Simulation summary

EuIn2 (No. 74) / HSE / unit cell volume (12 atoms): 350.0 Å³ / volume per atom: 29.16 Å³